Calculated properties

According to r2SCAN, Pd12SnBi3 (P4/mmm) has a N(EF) with SOC of 0.66 per eV per atom.
According to r2SCAN, Ba2SrTaO6 (P21/c) has a N(EF) with SOC of 0.43 per eV per atom.
At the r2SCAN level, ZrPt2Zn2 (I4/mmm) shows a N(EF) with SOC of 0.41 per eV per atom and a cohesive energy with SOC of 4.49 eV atom⁻¹.
According to r2SCAN, SrPt6Ga4 (P-6m2) has a N(EF) with SOC of 0.35 per eV per atom.
According to r2SCAN, CaAu3 (P63/mmc) has a N(EF) with SOC of 0.38 per eV per atom.
At the r2SCAN level, Sc3CoAu2 (P4/mmm) shows a N(EF) with SOC of 0.53 per eV per atom.
According to r2SCAN+rVV10, Tl2MnSb2Se6 (C2/m) has a N(EF) with SOC of 0.44 per eV per atom.
According to r2SCAN, URh6In (P4/mmm) has a N(EF) with SOC of 0.73 per eV per atom.
At the r2SCAN level, NiAu3 (P4/mmm) shows a N(EF) with SOC of 0.21 per eV per atom.
According to r2SCAN+rVV10, Ba2Au3ZnSb4 (P-4m2) has a N(EF) with SOC of 0.22 per eV per atom.
According to r2SCAN, CoAuZn2 (P4/mmm) has a N(EF) with SOC of 0.30 per eV per atom.
At the r2SCAN level, NbMoRhPt (Pmmm) shows a N(EF) with SOC of 0.48 per eV per atom.